r²SCAN predicts that Na₃AsSO₃·7H₂O (space group #4) has a conventional cell volume of 580.6 Å³ and a number of atoms in the cell of 58.
r2SCAN+rVV10 predicts that TiSn3O5 (space group P21/c) has a conventional cell volume (72 atoms) of 1131 Å³.
PW91 gives BaCaSn2O6 (space group Fm-3m) a conventional cell volume of 556.2 Å³ and a number of formula units Z of 4.
PBEsol0 gives Mg₂BN₂Cl (space group #15) a conventional cell volume of 351.1 Å³, a number of formula units Z of 4 and a volume per atom of 14.63 Å³.
r²SCAN predicts that Ba2MgZn4Si3 (space group P-4m2) has a conventional cell volume (Z = 1) of 213.6 Å³.
GGA-PBEsol gives NiSi (space group Pmmn) a conventional cell volume of 45.42 Å³ and a number of atoms in the cell of 4.
vdW-DF gives In3GaTe4 (space group I422) a conventional cell volume (16 atoms) of 585.6 Å³.
r²SCAN gives NaGaS2 (space group I-42d) a conventional cell volume of 363.8 Å³, a number of formula units Z of 4 and a volume per atom of 22.74 Å³.
GGA-PBEsol predicts that cubic strontium nickel tungstate (space group #225) has a conventional cell volume (40 atoms) of 481.8 Å³ and a volume per atom of 12.05 Å³.
GGA-PBEsol predicts that B4PAsSb2 (space group R3m) has a conventional cell volume (hexagonal axes) of 363.7 Å³, a number of atoms in the cell of 24 and a volume per atom of 15.15 Å³.
GGA-PBEsol predicts that ZnCu₇ (space group #225) has a conventional cell volume of 369.3 Å³ and a number of formula units Z of 4.
HSE predicts that AuIn₂BiSe₂ (space group #119) has a conventional cell volume (12 atoms) of 372.4 Å³.